First-principles data

Task: estimate the r2SCAN+U result for CaVSi2O6 [#15].
Answer: total moment μ_tot 0.00 μB per formula unit